At the r²SCAN level, Mg3PtAl3Si2 [P-62m] shows a ratio of absorption cross-section to particle volume for a small sphere suspended in water at wavelengths of 400 to 700 nm of 9.0 μm²/μm³ and a ratio of absorption cross-section to particle volume for a small sphere suspended in water at wavelengths of 700 to 1350 nm of 3.9 μm²/μm³.
According to r²SCAN, ZnPt4Ti2Mg [R-3m, rhombohedral] has a ratio of absorption cross-section to particle volume for a small sphere suspended in water at wavelengths of 400 to 700 nm of 17 μm²/μm³ and a ratio of absorption cross-section to particle volume for a small sphere suspended in water at wavelengths of 700 to 1350 nm of 7.0 μm²/μm³.
At the r²SCAN level, AuSrSi [P213, cubic] shows a ratio of absorption cross-section to particle volume for a small sphere suspended in water at wavelengths of 400 to 700 nm of 17 μm²/μm³ and a ratio of absorption cross-section to particle volume for a small sphere suspended in water at wavelengths of 700 to 1350 nm of 6.7 μm²/μm³.
At the r²SCAN level, Mn3Nb2Sc [P4/mmm, tetragonal] shows a ratio of absorption cross-section to particle volume for a small sphere suspended in water at wavelengths of 400 to 700 nm of 15 μm²/μm³ and a ratio of absorption cross-section to particle volume for a small sphere suspended in water at wavelengths of 700 to 1350 nm of 6.0 μm²/μm³.
According to r²SCAN, Zr4ZnAl [I422] has a ratio of absorption cross-section to particle volume for a small sphere suspended in water at wavelengths of 400 to 700 nm of 15 μm²/μm³ and a ratio of absorption cross-section to particle volume for a small sphere suspended in water at wavelengths of 700 to 1350 nm of 4.3 μm²/μm³.
According to r²SCAN+rVV10, CuO2F [C2221, orthorhombic] has a ratio of absorption cross-section to particle volume for a small sphere suspended in water at wavelengths of 400 to 700 nm of 43 μm²/μm³ and a ratio of absorption cross-section to particle volume for a small sphere suspended in water at wavelengths of 700 to 1350 nm of 8.5 μm²/μm³.
At the r²SCAN level, In5RhLa3 [P-62m, hexagonal] shows a ratio of absorption cross-section to particle volume for a small sphere suspended in water at wavelengths of 400 to 700 nm of 14 μm²/μm³ and a ratio of absorption cross-section to particle volume for a small sphere suspended in water at wavelengths of 700 to 1350 nm of 4.4 μm²/μm³.
According to r²SCAN, MgMn2Pd5 [I4/mmm] has a ratio of absorption cross-section to particle volume for a small sphere suspended in water at wavelengths of 400 to 700 nm of 14 μm²/μm³ and a ratio of absorption cross-section to particle volume for a small sphere suspended in water at wavelengths of 700 to 1350 nm of 4.0 μm²/μm³.
According to r²SCAN, Sn2Pd2Mg3 [C2/m, monoclinic] has a ratio of absorption cross-section to particle volume for a small sphere suspended in water at wavelengths of 400 to 700 nm of 15 μm²/μm³ and a ratio of absorption cross-section to particle volume for a small sphere suspended in water at wavelengths of 700 to 1350 nm of 5.3 μm²/μm³.
At the r²SCAN level, InAg4Mg5 [P4/mmm, tetragonal] shows a ratio of absorption cross-section to particle volume for a small sphere suspended in water at wavelengths of 400 to 700 nm of 9.6 μm²/μm³ and a ratio of absorption cross-section to particle volume for a small sphere suspended in water at wavelengths of 700 to 1350 nm of 1.9 μm²/μm³.
At the r²SCAN level, ZnNi3Sc4 [P4/mmm, tetragonal] shows a ratio of absorption cross-section to particle volume for a small sphere suspended in water at wavelengths of 400 to 700 nm of 19 μm²/μm³ and a ratio of absorption cross-section to particle volume for a small sphere suspended in water at wavelengths of 700 to 1350 nm of 12 μm²/μm³.
According to r²SCAN+rVV10, Y4Bi2AsP [P2/m] has a ratio of absorption cross-section to particle volume for a small sphere suspended in water at wavelengths of 400 to 700 nm of 10 μm²/μm³ and a ratio of absorption cross-section to particle volume for a small sphere suspended in water at wavelengths of 700 to 1350 nm of 6.1 μm²/μm³.
At the r²SCAN level, Pt3Nb12Ta [Pmmm, orthorhombic] shows a ratio of absorption cross-section to particle volume for a small sphere suspended in water at wavelengths of 400 to 700 nm of 10 μm²/μm³ and a ratio of absorption cross-section to particle volume for a small sphere suspended in water at wavelengths of 700 to 1350 nm of 2.9 μm²/μm³.
At the r²SCAN level, SnAl3Au4Ca2 [P-4m2, tetragonal] shows a ratio of absorption cross-section to particle volume for a small sphere suspended in water at wavelengths of 400 to 700 nm of 23 μm²/μm³ and a ratio of absorption cross-section to particle volume for a small sphere suspended in water at wavelengths of 700 to 1350 nm of 4.6 μm²/μm³.
According to r²SCAN, PtPd2Sc3 [P-3m1, trigonal] has a ratio of absorption cross-section to particle volume for a small sphere suspended in water at wavelengths of 400 to 700 nm of 32 μm²/μm³ and a ratio of absorption cross-section to particle volume for a small sphere suspended in water at wavelengths of 700 to 1350 nm of 6.1 μm²/μm³.
At the r²SCAN level, Ag3IrSc4 [R-3m, rhombohedral] shows a ratio of absorption cross-section to particle volume for a small sphere suspended in water at wavelengths of 400 to 700 nm of 23 μm²/μm³ and a ratio of absorption cross-section to particle volume for a small sphere suspended in water at wavelengths of 700 to 1350 nm of 8.8 μm²/μm³.